Computed values

Y$_{6}$Ge$_{2}$SiTe$_{3}$ [C2/m]
functional: r2SCAN+rVV10
modulus of rigidity: 43.3 GPa
Young modulus: 107 GPa
Poisson's ratio ν: 0.23
D$_{calc}$: 5.51 g/cm^3
bulk modulus under hydrostatic loading: 66.0 GPa
universal anisotropy factor A$_{U}$: 0.71

Li$_{3}$AlSiO$_{5}$ [Pna2$_{1}$]
functional: r2SCAN
√⟨u_a²⟩ of Si at 298 K: 0.066 angstrom
rms displacement of Si along the b axis at 298 K: 0.066 angstrom
root-mean-square displacement of silicon along the c axis at 298 K: 0.062 angstrom
√⟨u_a²⟩ of O at 298 K: 0.080 angstrom
rms displacement of O along the b axis at 298 K: 0.080 angstrom
root-mean-square displacement of oxygen along the c axis at 298 K: 0.080 angstrom

C11H16O2S5 [P21]
functional: r2SCAN+rVV10
ΔE$_{f}$: -0.13 eV per atom

Cd$_{4}$Co [I4/m], biaxially strained by +2.25% in the (001) plane
functional: HSEsol
computed VBM–CBM gap: 0.00 eV

Ti6CoS2 [P-62m]
functional: SevenNet-l3i5 (machine-learned potential)
single-crystal elastic constant C44: 59.61 GPa
Hill-averaged Poisson ratio: 0.368
polycrystalline longitudinal sound velocity: 6.052 km/s
transverse elastic wave velocity in the polycrystal: 2.763 km/s
Debye temperature from elastic constants: 381.6 K

LaGaOSe$_{2}$ [Pca2$_{1}$]
functional: r2SCAN
modulus of rigidity: 33 GPa
Young modulus: 83 GPa

amorphous Nb61Ti39 oxide
functional: r2SCAN+rVV10
remark: a learned potential made the glass; this method failed its lab check; its conductivities tend to be low
thermal conductivity (Allen-Feldman, 300 K): 0.905 W/mK
thermal diffusivity (300 K): 0.390 mm²/s

FePt$_{3}$O$_{8}$ [P6$_{3}$mc], at 300 kelvin
functional: r2SCAN
median v$_{g}$ of heat-carrying phonons along the direction of lowest κ: 1.7 km/s
median τ of heat-carrying phonons along the direction of lowest κ: 70 ps

amorphous silicon zirconium magnesium oxynitride (Zr/(Si+Zr+Mg) = 0.19, Mg/(Si+Zr+Mg) = 0.16, N/(N+O) = 0.53)
functional: r2SCAN with HSE06's shift
remark: a learned potential made the glass
computed Tauc-plot optical bandgap: 4.032 eV
n (λ = 633 nm): 1.984

YAgCuIn [F-43m], on the lattice of ScAgCuIn
functional: HISS+SOC
density of states N(E) averaged over approximately E$_{F}$ ± 0.2 eV: 0.222 states/eV per atom
Fermi-surface average of v$_{F}$: 9.409 10⁵ m/s

PdSe$_{2}$ monolayer on a HfN (100) electrode
functional: r2SCAN+rVV10 with HSE06 band edges
remark: the sheet didn't stay whole; this method failed a lab check: a barrier's change between two contacts, against spectra
E$_{c}$ − E$_{F}$ at the interface: 1.108 eV
E$_{F}$ − E$_{v}$ at the interface: 1.137 eV

Ba$_{2}$TmRuO$_{6}$ [Fm$\bar{3}$m]
functional: r2SCAN
second-order elastic constant C$_{11}$: 313 GPa
second-order elastic constant C$_{12}$: 76.6 GPa
second-order elastic constant C$_{44}$: 77.4 GPa

amorphous Hf$_{0.45}$Al$_{0.26}$Zr$_{0.22}$Ti$_{0.07}$O$_{1.87}$
functional: r2SCAN+rVV10
remark: a learned potential made the glass; this method failed its lab check; its conductivities tend to be low
Allen–Feldman κ at 600 K: 1.11 W/mK

half-Heusler ZrCoBi, +2% strain applied along the [110] axis
functional: LDA
atomic volume: 19.0 Å^3/atom

rhombohedral LaAlO$_{3}$ [R$\bar{3}$c], silicon hopping between interstitial positions, charge state 0
functional: r2SCAN
remark: r2SCAN's barrier changed by -0.34 eV from the smaller supercell to the larger, so it may not be converged in the cell's size
3D migration energy barrier E$_{m}$: 1.35 eV

Nb$_{3}$Ru$_{4}$Cu [I4/mmm]
functional: r2SCAN
unscreened plasma energy ħω_pl: 2.8 eV
⟨v_F²⟩^(1/2): 0.35 ×10⁶ m/s
N(E$_{F}$) for both spins: 0.37 per eV per atom
λ: 0.50
electron–phonon transport coupling constant λ$_{tr}$: 0.34
λ$_{tr}$-weighted median phonon energy: 19 meV

SrAl$_{2}$S$_{4}$ [Fddd], aluminum self-interstitial, in the growth limit that most favours this defect
functional: r2SCAN with HSE06 band edges
defect formation energy of the +3 charge state for E$_{F}$ at the valence band edge: -3.65 eV
defect formation energy of the +2 charge state for E$_{F}$ at the valence band edge: -2.03 eV
defect formation energy of the +1 charge state for E$_{F}$ at the valence band edge: -0.33 eV
defect formation energy of the 0 charge state for E$_{F}$ at the valence band edge: 3.37 eV
defect formation energy of the -1 charge state for E$_{F}$ at the valence band edge: 6.22 eV
defect formation energy of the -2 charge state for E$_{F}$ at the valence band edge: 11.18 eV

α-ZnMoO$_{4}$
functional: r2SCAN
second-order elastic constant C$_{11}$: 130 GPa
second-order elastic constant C$_{12}$: 65.8 GPa
second-order elastic constant C$_{13}$: 45.7 GPa
second-order elastic constant C$_{22}$: 124 GPa
second-order elastic constant C$_{23}$: 55.5 GPa
second-order elastic constant C$_{33}$: 94.7 GPa

Br2 Ce1 Se2 [C2/m]
functional: r2SCAN+rVV10
atomic volume: 31.1 Å^3/atom

YScIn$_{2}$N$_{4}$ [P4/mmm], biaxially strained by +2.4% in the (001) plane
functional: rSCAN
strain energy: 14.24 meV per atom
direction-averaged in-plane stress σ$_{ip}$ (positive for tension): 6.934 GPa

Zr$_{2}$CrZn [P4/mmm]
functional: r2SCAN
computed VBM–CBM gap: 0.00 eV

Cu$_{2}$InGaSe$_{4}$ [I$\bar{4}$2m], at 300 kelvin
functional: r2SCAN
median free path of the heat carriers: 210 nm
median phonon group velocity (heat-carrying modes): 2.3 km/s
median phonon lifetime (heat-carrying modes): 87 ps

C10H6Cl6HgN2 [P-4b2]
functional: HSE06
computed VBM–CBM gap: 4.14 eV

Ba$_{6}$IrP$_{2}$Br$_{3}$ [C2/m]
functional: r2SCAN+rVV10
phosphorus electric field gradient (V$_{zz}$): 1.59 ×10²¹ V/m²
EFG asymmetry parameter η at the P site: 0.00